## ErSm2Rb3S6 [C2/m]
HSE06 results
remark: 4f levels left out
calculated electronic band gap: 3.16 eV

## Au8Ni [I4/mmm], uniaxial strain ε = -1% along [100]
r2SCAN results
calculated electronic band gap: 0.00 eV